First-principles data

AuAlSe₂ (gold aluminum selenide) (I4̄2d)
functional: N12
cell volume: 381.9 Å³
number of formula units Z: 4

Y₃BiO (yttrium bismuth oxide) (Pm3̄m)
functional: HSE06 hybrid DFT
volume of the unit cell (5 atoms): 109.9 Å³

Hg₄SSe₃ (P3m1)
functional: PET-OMat-S (machine-learned potential)
volume of the conventional unit cell: 239.0 Å³
number of formula units Z: 1

zircon-type thulium(III) phosphate
functional: HSEsol
unit cell volume (Z = 4): 269.8 Å³
volume per atom: 11.24 Å³

NiAs-type CuSn (P6₃/mmc)
functional: HSE06 hybrid DFT
unit cell volume: 75.63 Å³
number of atoms in the cell: 4

Sr₂Pd₃AuAs₄ (strontium palladium gold arsenide) (P4̄m2)
functional: r2SCAN meta-GGA
cell volume V (10 atoms): 204.2 Å³
volume per atom: 20.42 Å³

Sr₃RuFe₂O₉ (strontium ruthenium iron oxide) (P4/mmm)
functional: r2SCAN meta-GGA
remark: doubtful
conventional cell volume: 175.9 Å³
number of formula units Z: 1

MnCoZn4 (P4/mmm)
functional: r2SCAN meta-GGA
remark: doubtful
unit cell volume: 80.57 Å³
number of atoms in the cell: 6

NO₂SbSr (Ima2)
functional: revPBE0
unit cell volume: 264.0 Å³
number of formula units Z: 4
volume per atom: 13.20 Å³

Zr2Nb2Cr6CoNi (P2/m)
functional: MACE-MPA-0 (machine-learned potential)
conventional cell volume: 172.0 Å³
number of formula units Z: 1

divanadium pentoxide (P2₁/m)
functional: r2SCAN+rVV10
unit-cell volume (Z = 6): 512.4 Å³

Al₂NP (R3m)
functional: DFT (PBEsol)
conventional cell volume (hexagonal axes, Z = 6): 359.4 Å³

PbSrIr₂O₆ (lead strontium iridium oxide) (P6̄m2)
functional: LAK
cell volume V (10 atoms): 140.1 Å³

Ag-Cd compound AgCd (Pm3̄m)
functional: r2SCAN meta-GGA
unit cell volume (2 atoms): 37.58 Å³

Ti₂ZrC (titanium zirconium carbide) (C2/m)
functional: r2SCAN meta-GGA
unit cell volume (8 atoms): 125.3 Å³

AsIrLaO (P4/nmm)
functional: r2SCAN meta-GGA
volume of the conventional unit cell (8 atoms): 145.2 Å³

CePuPS (R3m)
functional: r2SCAN meta-GGA
volume of the unit cell (hexagonal axes): 286.9 Å³
number of formula units Z: 3

Ba₂Cu₂O₃ (barium copper oxide) (C2/m)
functional: MACE-MPA-0 (machine-learned potential)
unit cell volume (14 atoms): 307.1 Å³

CsCl-type caesium iodide (Pm3̄m)
functional: HSEsol
unit cell volume: 93.40 Å³
number of atoms in the cell: 2

Mo3Zr2N5 (R-3m)
functional: DFT-LDA
unit-cell volume (hexagonal axes): 311.4 Å³
number of atoms in the cell: 30

V-Ru-Cu compound VRuCu₂ (P4/mmm)
functional: TM
remark: doubtful
unit cell volume: 49.44 Å³
number of formula units Z: 1

Ru-Ni-Al compound RuNi₃Al₄ (P4/mmm)
functional: r2SCAN meta-GGA
conventional cell volume (8 atoms): 97.48 Å³

CaAg6Sn6 (Immm)
functional: r2SCAN meta-GGA
volume of the unit cell: 578.5 Å³
number of atoms in the cell: 26
volume per atom: 22.25 Å³

Sc₄S₃ (scandium sulfide) (R3̄m)
functional: r2SCAN+rVV10
volume of the conventional unit cell (hexagonal axes): 398.1 Å³
number of atoms in the cell: 21